Electron transport in trizinc diborate (Zn3(BO3)2) in P-1, #2 was studied in HSE06 + spin-orbit coupling, where its thermoelectric power (TEP) at 900 K with doping of 1e+18 per cubic centimetre equals -537 uV/K, its thermoelectric power (TEP) at 900 K with doping of 1e+19 per cubic centimetre equals -341 uV/K and its thermoelectric power (TEP) at 900 K with doping of 1e+20 per cubic centimetre equals -159 uV/K.
Within r2SCAN + spin-orbit coupling, electron transport in rock-salt lead monotelluride (remark: The undoped crystal's own electrons and holes change the coefficient by 10 μV/K or more up to 10¹⁸ per cm³ at 300 K, up to 10¹⁹ at 600 K and up to 10¹⁹ at 900 K, and the second set's often at heavier doping and lower temperature too. Those values hang on the gap, and on giving electrons and holes the same relaxation time. r2SCAN usually makes a gap too narrow. HSE06 gives these bands a gap of 0.20 eV) is found to have a thermoelectric power (TEP) at 900 K with doping of 1e+18 per cubic centimetre of -9 uV/K, a thermoelectric power (TEP) at 900 K with doping of 1e+19 per cubic centimetre of -70 uV/K and a thermoelectric power (TEP) at 900 K with doping of 1e+20 per cubic centimetre of -128 uV/K.
Electron transport in BaSr2MgSi2O8 in P-3m1, #164 was studied in HSE06 + spin-orbit coupling, where its thermoelectric power (TEP) at 900 K with doping of 1e+18 per cubic centimetre equals -525 uV/K, its thermoelectric power (TEP) at 900 K with doping of 1e+19 per cubic centimetre equals -329 uV/K and its thermoelectric power (TEP) at 900 K with doping of 1e+20 per cubic centimetre equals -151 uV/K.
Within r2SCAN + spin-orbit coupling, electron transport in CaBiO3 in R3, #146 is found to have a thermoelectric power (TEP) at 900 K with doping of 1e+18 per cubic centimetre of -809 uV/K, a thermoelectric power (TEP) at 900 K with doping of 1e+19 per cubic centimetre of -610 uV/K, a thermoelectric power (TEP) at 900 K with doping of 1e+20 per cubic centimetre of -412 uV/K and a thermoelectric power (TEP) at 900 K with doping of 1e+21 per cubic centimetre of -209 uV/K.
Electrons in RuSi4P4 in P1 was studied in r2SCAN + spin-orbit coupling, where its thermoelectric power (TEP) at 900 K with doping of 1e+18 per cubic centimetre equals -696 uV/K, its thermoelectric power (TEP) at 900 K with doping of 1e+19 per cubic centimetre equals -499 uV/K, its thermoelectric power (TEP) at 900 K with doping of 1e+20 per cubic centimetre equals -307 uV/K and its thermoelectric power (TEP) at 900 K with doping of 1e+21 per cubic centimetre equals -146 uV/K.
Within r2SCAN + spin-orbit coupling, electron transport in GaAlAsP in R3m, #160 is found to have a thermoelectric power (TEP) at 900 K with doping of 1e+18 per cubic centimetre of -656 uV/K, a thermoelectric power (TEP) at 900 K with doping of 1e+19 per cubic centimetre of -458 uV/K, a thermoelectric power (TEP) at 900 K with doping of 1e+20 per cubic centimetre of -268 uV/K and a thermoelectric power (TEP) at 900 K with doping of 1e+21 per cubic centimetre of -120 uV/K.
Holes in CuHg2GaS4 in I-4 was studied in HSE06 + spin-orbit coupling, where its thermoelectric power (TEP) at 900 K with doping of 1e+18 per cubic centimetre equals 661 uV/K, its thermoelectric power (TEP) at 900 K with doping of 1e+19 per cubic centimetre equals 541 uV/K, its thermoelectric power (TEP) at 900 K with doping of 1e+20 per cubic centimetre equals 345 uV/K and its thermoelectric power (TEP) at 900 K with doping of 1e+21 per cubic centimetre equals 160 uV/K.
Within r2SCAN + spin-orbit coupling, electron transport in 1T-hafnium(IV) selenide in P-3m1, #164 (remark: The undoped crystal's own electrons and holes change the coefficient by 10 μV/K or more up to 10¹⁸ per cm³ at 600 K and up to 10¹⁹ at 900 K, and the second set's often at heavier doping and lower temperature too. Those values hang on the gap, and on giving electrons and holes the same relaxation time. r2SCAN usually makes a gap too narrow. HSE06 gives these bands a gap of 0.96 eV) is found to have a thermoelectric power (TEP) at 900 K with doping of 1e+18 per cubic centimetre of -99 uV/K, a thermoelectric power (TEP) at 900 K with doping of 1e+19 per cubic centimetre of -417 uV/K, a thermoelectric power (TEP) at 900 K with doping of 1e+20 per cubic centimetre of -341 uV/K and a thermoelectric power (TEP) at 900 K with doping of 1e+21 per cubic centimetre of -159 uV/K.
Within r2SCAN + spin-orbit coupling, hole-type charge carriers in KZn4P3 in R-3m, #166 (remark: The undoped crystal's own electrons and holes change the coefficient by 10 μV/K or more up to 10¹⁸ per cm³ at 600 K and up to 10¹⁹ at 900 K, and the second set's often at heavier doping and lower temperature too. Those values, of which some even have their sign reversed, hang on the gap, and on giving electrons and holes the same relaxation time. r2SCAN usually makes a gap too narrow. HSE06 gives these bands a gap of 1.17 eV) is found to have a thermoelectric power (TEP) at 900 K with doping of 1e+18 per cubic centimetre of -75 uV/K, a thermoelectric power (TEP) at 900 K with doping of 1e+19 per cubic centimetre of 351 uV/K, a thermoelectric power (TEP) at 900 K with doping of 1e+20 per cubic centimetre of 241 uV/K and a thermoelectric power (TEP) at 900 K with doping of 1e+21 per cubic centimetre of 80 uV/K.
Within r2SCAN + spin-orbit coupling, electrons in SrTa2O6 in P-31m is found to have a thermoelectric power (TEP) at 900 K with doping of 1e+18 per cubic centimetre of -867 uV/K, a thermoelectric power (TEP) at 900 K with doping of 1e+19 per cubic centimetre of -669 uV/K, a thermoelectric power (TEP) at 900 K with doping of 1e+20 per cubic centimetre of -471 uV/K and a thermoelectric power (TEP) at 900 K with doping of 1e+21 per cubic centimetre of -277 uV/K.
Within r2SCAN + spin-orbit coupling, holes in PbIF in P4/nmm is found to have a thermoelectric power (TEP) at 900 K with doping of 1e+18 per cubic centimetre of 750 uV/K, a thermoelectric power (TEP) at 900 K with doping of 1e+19 per cubic centimetre of 552 uV/K, a thermoelectric power (TEP) at 900 K with doping of 1e+20 per cubic centimetre of 359 uV/K and a thermoelectric power (TEP) at 900 K with doping of 1e+21 per cubic centimetre of 190 uV/K.
Hole-type charge carriers in orthorhombic zinc tantalate was studied in HSE06 + spin-orbit coupling, where its thermoelectric power (TEP) at 900 K with doping of 1e+18 per cubic centimetre equals 834 uV/K, its thermoelectric power (TEP) at 900 K with doping of 1e+19 per cubic centimetre equals 635 uV/K, its thermoelectric power (TEP) at 900 K with doping of 1e+20 per cubic centimetre equals 437 uV/K and its thermoelectric power (TEP) at 900 K with doping of 1e+21 per cubic centimetre equals 241 uV/K.
Holes in InSb2Se in C2/m was studied in HSE06 + spin-orbit coupling, where its thermoelectric power (TEP) at 900 K with doping of 1e+18 per cubic centimetre equals 35 uV/K, its thermoelectric power (TEP) at 900 K with doping of 1e+19 per cubic centimetre equals 81 uV/K, its thermoelectric power (TEP) at 900 K with doping of 1e+20 per cubic centimetre equals 171 uV/K and its thermoelectric power (TEP) at 900 K with doping of 1e+21 per cubic centimetre equals 47 uV/K.
Within HSE06 + spin-orbit coupling, electron transport in K5AuAs2 in P6_3/mmc, #194 is found to have a thermoelectric power (TEP) at 900 K with doping of 1e+18 per cubic centimetre of -464 uV/K, a thermoelectric power (TEP) at 900 K with doping of 1e+19 per cubic centimetre of -283 uV/K and a thermoelectric power (TEP) at 900 K with doping of 1e+20 per cubic centimetre of -119 uV/K.
Within r2SCAN + spin-orbit coupling, hole-type charge carriers in ordered Cd0.5Zn0.5Te in R3m, #160 is found to have a thermoelectric power (TEP) at 900 K with doping of 1e+18 per cubic centimetre of 602 uV/K, a thermoelectric power (TEP) at 900 K with doping of 1e+19 per cubic centimetre of 412 uV/K, a thermoelectric power (TEP) at 900 K with doping of 1e+20 per cubic centimetre of 229 uV/K and a thermoelectric power (TEP) at 900 K with doping of 1e+21 per cubic centimetre of 86 uV/K.
Hole-type charge carriers in CuIn5Se4S4 in P-42m, #111 was studied in r2SCAN + spin-orbit coupling (remark: The undoped crystal's own electrons and holes change the coefficient by 10 μV/K or more up to 10¹⁹ per cm³ at 600 K and up to 10²⁰ at 900 K, and the second set's often at heavier doping and lower temperature too. Those values, of which some even have their sign reversed, hang on the gap, and on giving electrons and holes the same relaxation time. r2SCAN usually makes a gap too narrow. HSE06 gives these bands a gap of 1.34 eV; The holes are so heavy that they may hop rather than move in bands, which the calculation assumes), where its thermoelectric power (TEP) at 900 K with doping of 1e+18 per cubic centimetre equals -299 uV/K, its thermoelectric power (TEP) at 900 K with doping of 1e+20 per cubic centimetre equals 396 uV/K and its thermoelectric power (TEP) at 900 K with doping of 1e+21 per cubic centimetre equals 242 uV/K.
Within HSE06 + spin-orbit coupling, electron transport in Ag2InGaS4 in I-4, #82 is found to have a thermoelectric power (TEP) at 900 K with doping of 1e+18 per cubic centimetre of -423 uV/K, a thermoelectric power (TEP) at 900 K with doping of 1e+19 per cubic centimetre of -232 uV/K and a thermoelectric power (TEP) at 900 K with doping of 1e+20 per cubic centimetre of -85 uV/K.
Hole-type charge carriers in matlockite-type barium hydride bromide was studied in HSE06 + spin-orbit coupling, where its thermoelectric power (TEP) at 900 K with doping of 1e+18 per cubic centimetre equals 683 uV/K, its thermoelectric power (TEP) at 900 K with doping of 1e+19 per cubic centimetre equals 485 uV/K, its thermoelectric power (TEP) at 900 K with doping of 1e+20 per cubic centimetre equals 292 uV/K and its thermoelectric power (TEP) at 900 K with doping of 1e+21 per cubic centimetre equals 132 uV/K.
Within r2SCAN + spin-orbit coupling, hole-type charge carriers in AuAsO4 in C2/c, #15 is found to have a thermoelectric power (TEP) at 900 K with doping of 1e+18 per cubic centimetre of 827 uV/K, a thermoelectric power (TEP) at 900 K with doping of 1e+19 per cubic centimetre of 628 uV/K, a thermoelectric power (TEP) at 900 K with doping of 1e+20 per cubic centimetre of 430 uV/K and a thermoelectric power (TEP) at 900 K with doping of 1e+21 per cubic centimetre of 231 uV/K.
Electron transport in TaMnCoAl in F-43m, #216 was studied in HSE06 + spin-orbit coupling, where its thermoelectric power (TEP) at 900 K with doping of 1e+18 per cubic centimetre equals -809 uV/K, its thermoelectric power (TEP) at 900 K with doping of 1e+19 per cubic centimetre equals -665 uV/K, its thermoelectric power (TEP) at 900 K with doping of 1e+20 per cubic centimetre equals -468 uV/K and its thermoelectric power (TEP) at 900 K with doping of 1e+21 per cubic centimetre equals -281 uV/K.
Within r2SCAN + spin-orbit coupling, electrons in Sr5Bi2Te2S6 in P-3m1 (remark: The undoped crystal's own electrons and holes change the coefficient by 10 μV/K or more up to 10¹⁸ per cm³ at 600 K and up to 10¹⁸ at 900 K, and the second set's often at heavier doping and lower temperature too. Those values hang on the gap, and on giving electrons and holes the same relaxation time. r2SCAN usually makes a gap too narrow. HSE06 gives these bands a gap of 0.61 eV) is found to have a thermoelectric power (TEP) at 900 K with doping of 1e+18 per cubic centimetre of -253 uV/K, a thermoelectric power (TEP) at 900 K with doping of 1e+19 per cubic centimetre of -226 uV/K and a thermoelectric power (TEP) at 900 K with doping of 1e+20 per cubic centimetre of -100 uV/K.
Hole-type charge carriers in MoAl5 in P6_322, #182 was studied in HSE06 + spin-orbit coupling, where its thermoelectric power (TEP) at 900 K with doping of 1e+18 per cubic centimetre equals 5 uV/K, its thermoelectric power (TEP) at 900 K with doping of 1e+19 per cubic centimetre equals 5 uV/K and its thermoelectric power (TEP) at 900 K with doping of 1e+20 per cubic centimetre equals 5 uV/K.
Electrons in La6MoO12 in R-3 was studied in r2SCAN + spin-orbit coupling (remark: The electrons are so heavy that they may hop rather than move in bands, which the calculation assumes), where its thermoelectric power (TEP) at 900 K with doping of 1e+18 per cubic centimetre equals -804 uV/K, its thermoelectric power (TEP) at 900 K with doping of 1e+19 per cubic centimetre equals -606 uV/K, its thermoelectric power (TEP) at 900 K with doping of 1e+20 per cubic centimetre equals -407 uV/K and its thermoelectric power (TEP) at 900 K with doping of 1e+21 per cubic centimetre equals -205 uV/K.
Within r2SCAN + spin-orbit coupling, electrons in Lu3BC3 in Cmcm (remark: The undoped crystal's own electrons and holes change the coefficient by 10 μV/K or more up to 10²¹ per cm³ at 300 K, up to 10²¹ at 600 K and up to 10²¹ at 900 K, and the second set's often at heavier doping and lower temperature too. Those values hang on the overlap, and on giving electrons and holes the same relaxation time. r2SCAN can close a real gap) is found to have a thermoelectric power (TEP) at 900 K with doping of 1e+18 per cubic centimetre of -7 uV/K and a thermoelectric power (TEP) at 900 K with doping of 1e+19 per cubic centimetre of -7 uV/K.